Computed values

r2SCAN predicts that Pd4As [P-421c] has a calculated density of 10.74 g/cc, an E_hull (compound itself excluded from the hull) of 11 meV/atom, a cohesive energy of 4.15 eV per atom and an electronic density of states at the Fermi level N(E_F) of 0.51 per eV per atom.
LDA gives the (100) surface of V3Mo4 [I4/mmm] (6.1 Å film) (remark: doubtful: it includes the strain energy of another functional's geometry) an E_surf of 3.73 J m-2.
HSE12s predicts that BaMg₃O₆Sr₂ [#5] (sheared by +1.5% between the [100] and [010] axes) has a calculated direct gap E_g,dir of 5.053 eV and a harmonic mean of the directional hole effective masses of 2.812 m_e.
r2SCAN predicts that In₃Sr [#63] has an ε_2^inter(3 eV) of 13 and an ε_2^inter(5 eV) of 3.2.
r2SCAN gives CdGeIn₂N₄ [#121] an effective mass of electrons of 0.06 m_e.
r²SCAN with HSE06 band edges predicts that O vacancy in K2TiO3 [Cmcm] (site 8e at 0.37 0 0) (remark: further charges may be stable) has a (+2/+1) defect level above the top of the valence band of 2.82 eV, a (+2/+1) defect level below the bottom of the conduction band of 2.37 eV, a (+1/0) defect level above the top of the valence band of 3.66 eV and a (+1/0) defect level below the bottom of the conduction band of 1.53 eV.
r2SCAN gives AmKO₄ [#15] an effective hole mass parallel to b of 3.0 m_e and an effective mass of holes in the c direction of 3.6 m_e.
r²SCAN shifted to the HSE06 gap gives F₆HgTlY [#149] a static index of refraction (electronic only) of 1.60, an optical permittivity ε_opt of 2.55, a n(589 nm) of 1.62, a long-wavelength birefringence of 0.028, a birefringence at a wavelength of 589 nm of 0.028 and an Abbe value of 32.
r2SCAN predicts that AgCaGe₂Ni [#119] has an ε_2^inter(3 eV) of 11 and an ε_2^inter(5 eV) of 7.5.
r2SCAN gives wurtzite AlN [#186] a λ (r2SCAN, 0.1 holes/atom) of 0.34, a r2SCAN logarithmically averaged phonon energy ħω_log at a doping of 0.1 holes per atom of 34.9 meV, an anisotropic T_c at a doping of 0.1 holes per atom (r2SCAN) of 0.5 K and a r2SCAN superconducting transition temperature at a doping of 0.1 holes per atom of 0.4 K.
r2SCAN gives LaOSbZn [#166] a lanthanum electric field gradient (V_zz) of -4.55 ×10²¹ V/m², a (V_xx − V_yy)/V_zz at the La site of 0.00, a modulus of the lanthanum nuclear quadrupole coupling e²Qq/h of 22.7 MHz, a position of the highest-frequency peak in the lanthanum NQR spectrum of 4.85 MHz, a zinc electric field gradient (V_zz) of 2.76 ×10²¹ V/m² and a (V_xx − V_yy)/V_zz at the Zn site of 0.00.
r²SCAN with HSE06 band edges predicts that oxygen-site chlorine in BiLuO₃ [#62] (Wyckoff position 8d at (0.18, 0.56, 0.67), chemical potential limit that minimizes the defect formation energy) (remark: further charges may be stable) has a formation energy ΔE_f with the Fermi level at the center of the bandgap of 2.71 eV.
r2SCAN predicts that FeHf₄Rh₃ [#123] has a magnetic moment of 0.00 μ_B/atom.
HSE06+D3(BJ) predicts that C₁₄H₁₀N₂ [#14] has a calculated bandgap of 3.40 eV.
r²SCAN shifted to the HSE06 gap predicts that MgZn2BeO4 [I-42m] has a static index of refraction (electronic only) of 1.80, an optical permittivity ε_opt of 3.24, a n(589 nm) of 1.83, a long-wavelength birefringence of 0.017, a birefringence at a wavelength of 589 nm of 0.017 and an Abbe value of 35.
r2SCAN predicts that S₄V₃ [#176] has an orientation-averaged linear CTE (1000 K) of 13.8 ppm/°C and an orientation-averaged linear CTE (1300 K) of 13.9 ppm/°C.
r²SCAN+SOC predicts that Ba₂DyS₆Sb [#225] has a magnetic moment of 0.50 μ_B/atom.
r2SCAN gives In₂Sc₃Te₆ [#12] a shear modulus of elasticity of 22 GPa and a Young's modulus (Y) of 54 GPa.
r2SCAN predicts that largely disordered NiPb on amorphous Al2O3 with 2 O/nm² between them (remark: a learned potential made the glass) has a work function of the separated electrode of 4.167 eV and an unrelaxed work of separation of 1.021 J m-2.
PBEsol gives PbSiSn₂ [#5] a wavenumber of the lowest-lying optical phonon at the Brillouin zone centre (negative if imaginary) of 25.74 cm⁻¹.
r2SCAN gives the (101̄1) LuO₃Y surface [#148] (thickness t = 9.3 Å) an E_surf of 1.86 J m-2.
r²SCAN+U gives Cl₃FeRb [#15] a C46 of 0.0 GPa.
r2SCAN gives Ni₂Ti₃W [#123] a Re ε_r at 633 nm wavelength of 0.41 and an imaginary permittivity ε″ at 633 nm of 25.
r2SCAN predicts that a neutral vacancy on the ruthenium sublattice in Al₃RuTa₂ [#194] (simulation box of 36 atoms) has a mean density of states in a window of roughly ±0.4 eV centred on E_F of 0.610 states/eV per atom.
HSE06 predicts that Li on Sr's site in Sr3GeO5 [P4/ncc] (site 8f at 0.06 0.94 0.25) (remark: further charges may be stable) has a (0/−1) defect level above the top of the valence band of 0.85 eV and a (0/−1) defect level below the bottom of the conduction band of 3.78 eV.
HSE06 gives Br on Se's site in gamma-GaSe [R3m] (site 3a at 0 0 0.29) an E_ZPL (hole capture, initial charge 0) of 1.33 eV, a relaxation energy for hole capture in charge state 0 of 0.71 eV, a mean phonon energy ħω for hole capture at q = 0 of 16 meV, a HR factor S, lower limit (h⁺ capture, charge state 0) of 43.6, a classical barrier height E_b for nonradiative h⁺ capture at q = 0 of 0.13 eV and a PL peak position for radiative hole capture by the 0 charge state of 0.62 eV.
r2SCAN gives the (101) AsPt₅Zn surface [#123] (top layer Pt, then Pt and ZnAs and, on the other side, top layer Pt, then Pt and Pt) a γ_avg of 1.72 J m-2 and a mean direction-averaged surface stress (tensile positive) of 1.2 N/m.
r²SCAN+U+rVV10 gives H₂LiO₈P₂V [#18] (remark: the magnetic order is undecided) a maximum local magnetic moment of 1.55 μB, a μ_0M of 0.17 T and a magnetic energy difference ΔE = E_other − E_FM (lowest-energy other order) of 0.0 meV per magnetic atom.
r2SCAN predicts that the (101̄) CuO₈RhS₂ surface [#12] (top layer 3 O, then O) has a mean tensile surface stress (τ_11 + τ_22)/2 of 1.9 N/m.
r²SCAN with HSE06 band edges predicts that a niobium antisite on the lutetium site in fergusonite LuNbO₄ [#15] (remark: further charges may be stable) has a number of unpaired electrons per defect of charge +2 of 0.00, a number of unpaired electrons per defect of charge +1 of 1 and a number of unpaired electrons per defect of charge 0 of 2.
r²SCAN+rVV10 predicts that Br₆CaCd₂ [#12] has an exfoliation energy per unit area of 11.5 meV Å⁻², a per-atom exfoliation energy of 54 meV/atom, a depth of the monolayer valence band maximum below the vacuum level of 7.68 eV and a 1L electron affinity of 3.59 eV.
r2SCAN predicts that InNi₂RuSc₄ [#166] has a nickel electric field gradient (V_zz) of -0.63 ×10²¹ V/m², a (V_xx − V_yy)/V_zz at the Ni site of 0.00, a modulus of the nickel nuclear quadrupole coupling e²Qq/h of 2.47 MHz, a position of the highest-frequency peak in the nickel NQR spectrum of 1.23 MHz, a ruthenium electric field gradient (V_zz) of 4.40 ×10²¹ V/m² and a (V_xx − V_yy)/V_zz at the Ru site of 0.00.